With r2SCAN+rVV10, we obtain for KAuTe [Cmcm] a cell volume (12 atoms) of 429.1 Å³.